Simulation summary

r²SCAN predicts that Ba6B14O27 [C2] has a cell volume V (94 atoms) of 1295 Å³ and a volume per atom of 13.78 Å³.

HSEsol predicts that orthorhombic CuPS [Pnma] has a cell volume V of 204.0 Å³ and a number of formula units Z of 4.

r²SCAN gives Nb6Mn16Si7 [Fm-3m] a unit cell volume of 1546 Å³ and a number of formula units Z of 4.

PET-OMAD-S (machine-learned potential) gives orthorhombic TlPSSe2 [Immm] a cell volume V (20 atoms) of 509.5 Å³.

PBE+D3(BJ) gives orthorhombic Al2In2PAs2Sb [Pmm2] a volume of the conventional unit cell of 210.8 Å³, a number of formula units Z of 1 and a volume per atom of 26.34 Å³.

r²SCAN gives Yb2OS2 [P21/c] a unit cell volume of 362.6 Å³, a number of atoms in the cell of 20 and a volume per atom of 18.13 Å³.

HSE06 predicts that parawollastonite-type cadmium metasilicate has a unit cell volume of 768.0 Å³ and a number of formula units Z of 12.

EAM (force field) gives orthorhombic CuNi [Pmma] a conventional cell volume (Z = 2) of 46.12 Å³.

PBEsol predicts that tetragonal La4Pd2Zn2BC [I4/mmm] has a unit-cell volume (20 atoms) of 448.5 Å³.

PBE+D3(BJ) predicts that MgZnSSe [I212121] (remark: doubtful: the cell isn't fully relaxed) has a unit cell volume (16 atoms) of 365.3 Å³.

PBE predicts that tetragonal BaCaZr2O6 [P4/mmm] has a cell volume (10 atoms) of 146.6 Å³.

LDA gives tetragonal CsPb2Br5 a unit-cell volume of 992.0 Å³, a number of atoms in the cell of 32 and a volume per atom of 31.00 Å³.